Computed values

## La3Au4Zn2 (space group Amm2)
DFT (r2SCAN) results
distance between the nearest gold and zinc atoms: 2.70 Å
distance between the nearest lanthanum and gold atoms: 3.04 Å
first-neighbor distance r(Au–Au): 3.05 Å

## Y6BSe5 (space group C2/m, #12)
DFT (r2SCAN) results
distance between the nearest yttrium and boron atoms: 2.60 Å
distance between the nearest yttrium and selenium atoms: 2.87 Å